Compound; Space group; Theory; Result
calcium palladium nitride (CaPdN); P4/mmm; PET-MAD-S 1.6 (machine-learned potential); "unit-cell volume (Z = 1) 48.93 Å³; volume per atom 16.31 Å³"
intermetallic Rh3Mg2Ga; P4/mmm; DFT-r2SCAN; "cell volume 85.63 Å³; number of atoms in the cell 6"
Ba2ZrO3F2; Imm2; r2SCAN+rVV10; "unit cell volume 263.2 Å³; number of formula units Z 2; volume per atom 16.45 Å³"
defect chalcopyrite CdIn2Te4; I-4; r2SCAN+rVV10; "unit cell volume 493.8 Å³; number of atoms in the cell 14"
HfSi2 (hafnium disilicide); P6222; DFT-HSE06; "unit cell volume 144.3 Å³; number of atoms in the cell 9; volume per atom 16.04 Å³"
vanadium tungsten carbide (VWC2); P63/mmc; DFT-r2SCAN; cell volume (16 atoms) 154.1 Å³
rhenium nitride (Re2N); P63/mmc; PET-MAD-S 1.6 (machine-learned potential); unit cell volume (Z = 2) 68.24 Å³
RbLi2Bi3Te3S3; C2/m; r2SCAN+rVV10; "unit cell volume 1457 Å³; number of atoms in the cell 48; volume per atom 30.35 Å³"
intermetallic NbGa2; P6/mmm; optB86b-vdW; "unit-cell volume 47.80 Å³; number of atoms in the cell 3; volume per atom 15.93 Å³"
MgAgAs-type LuNiSb; -; DFT-PBE; "cell volume V 248.3 Å³; number of atoms in the cell 12; volume per atom 20.69 Å³"
Ta2Al; I4/mcm; EAM (force field); "cell volume (12 atoms) 214.6 Å³; volume per atom 17.89 Å³"
barium arsenide (BaAs3); C2/m; mBEEF; "cell volume V 463.7 Å³; number of atoms in the cell 16; volume per atom 28.98 Å³"
Ba2NiGe; Cm; HSEsol; "unit-cell volume 282.4 Å³; number of formula units Z 2"
magnesium aluminum carbide (MgAl2C2); P42/nmc; HSEsol; "unit cell volume 478.4 Å³; number of atoms in the cell 40"
1T-NiTe2; P-3m1; r2SCAN+rVV10; conventional cell volume (3 atoms) 67.86 Å³
magnesium zinc oxide (MgZn2O3); C2/m; SevenNet-l3i5 (machine-learned potential); "conventional cell volume 240.8 Å³; number of atoms in the cell 24"